DFT results

Formula  Space group  Functional  abs. cross section per particle volume (small sphere in water, 400–700 nm) [μm²/μm³]  abs. cross section per particle volume (small sphere in water, 700–1350 nm) [μm²/μm³]
ThCu3Al2  Cmmm  r²SCAN  15  4.4
TiMn2Co  F-43m  r²SCAN  12  3.4
Sr2AuTe  Cmcm, orthorhombic  r2SCAN+rVV10  9.9  16
La12YAl3  P4/mmm, tetragonal  r²SCAN  15  3.5